Formula  Space group  Theory  Remark  Result
Rb₂TeO₂F₄  #12  r2SCAN+D4  -  volume of the conventional unit cell 299.5 Å³; number of atoms in the cell 18
Ca5(O2)(PO4)3  P63/m  r2SCAN meta-GGA  -  cell volume V 530.2 Å³; number of formula units Z 2; volume per atom 12.05 Å³
Sc₄Ti₃WN₈  #166  GGA-PBEsol  -  cell volume (hexagonal axes) 485.8 Å³; number of atoms in the cell 48; volume per atom 10.12 Å³
Mg5Zn4  I4/mmm  GGA-PBEsol  -  volume of the conventional unit cell (18 atoms) 321.4 Å³
HfWO₅  #7  PET-OMat-S (machine-learned potential)  doubtful  cell volume 199.7 Å³; number of formula units Z 2
ScHf₃W₂C₆  #156  r2SCAN meta-GGA  -  cell volume V 139.1 Å³; number of formula units Z 1
In₂Ga₂AlAs₅  #160  SevenNet-l3i5 (machine-learned potential)  -  volume of the unit cell (hexagonal axes) 782.8 Å³; number of formula units Z 3; volume per atom 26.09 Å³
PbLuO₂F  #62  r2SCAN meta-GGA  -  volume of the unit cell (20 atoms) 329.8 Å³; volume per atom 16.49 Å³
Au₂ZnSnS₃Se  #1  PET-MAD-S 1.6 (machine-learned potential)  -  unit cell volume 188.5 Å³; number of formula units Z 1
Ta₂MoO₇  #123  r2SCAN+U+rVV10  -  conventional cell volume 127.7 Å³; number of atoms in the cell 10
RhGaAl₂  #194  r2SCAN meta-GGA  -  unit-cell volume 122.1 Å³; number of formula units Z 2; volume per atom 15.26 Å³
PbSrSn2O6  Fm-3m  MACE-MPA-0 (machine-learned potential)  -  cell volume (Z = 4) 556.2 Å³
ScMn₆GaSn₅  #187  r2SCAN meta-GGA  -  volume of the unit cell (Z = 1) 236.9 Å³; volume per atom 18.22 Å³
LuBiO3  Pnma  r2SCAN meta-GGA  -  cell volume 288.1 Å³; number of formula units Z 4; volume per atom 14.40 Å³
H5NCl2  Imm2  DFT-LDA  -  volume of the unit cell 200.7 Å³; number of formula units Z 2
Mg₃Ga₂N₄  #15  PET-OMat-S (machine-learned potential)  -  unit cell volume (Z = 4) 422.0 Å³